We ran hybrid DFT (HSE06) on Ge(001)/NiGe(010) heterointerface with Si atoms occupying Ge sites (1.55×10¹⁴ atoms/cm²) (remark: a coarse k-mesh; an idealized interface; the same calculation in r2SCAN failed its lab check) and found that its ΔSBH for electrons (doped − undoped) is 0.00 eV.
We ran DFT (r2SCAN) on P_(Ge,Si) at the C49-TiSi2(010)/Si0.5Ge0.5(001) interface (0.81×10¹⁴ atoms/cm²) (remark: an idealized interface; this method failed its lab check) and found that its ΔSBH for electrons (doped − undoped) is 0.05 eV.
We ran hybrid DFT (HSE06) on substitutional Y on the Ti site at the C49-TiSi2(021)/Si(110) interface (1.19×10¹⁴ atoms/cm²) (remark: an idealized interface; the same calculation in r2SCAN failed its lab check) and found that its ΔSBH for electrons (doped − undoped) is -0.03 eV.
We ran hybrid DFT (HSE06) on H_i at the TiN(111)/GaN(10-10) interface (3.03×10¹⁴ atoms/cm²) (remark: a lone dopant may differ; an idealized interface; the same calculation in r2SCAN failed its lab check on Si and Ge) and found that its ΔSBH for electrons (doped − undoped) is -0.10 eV.
When O as an interstitial at the interface of NiGe(101) on Ge(111) (1.79×10¹⁴ per cm²) is calculated with hybrid DFT (HSE06) (remark: another sort of site lies lower; a coarse k-mesh; an idealized interface; the same calculation in r2SCAN failed its lab check), the ΔSBH for electrons (doped − undoped) is 0.09 eV.
We ran DFT (r2SCAN) on Te in place of Ge at the interface of NiGe(010) on Ge(001) (1.55×10¹⁴ per cm²) (remark: the Fermi level reaches a band edge; a lone dopant may differ; an idealized interface; this method failed its lab check) and found that its ΔSBH for electrons (doped − undoped) is -0.28 eV.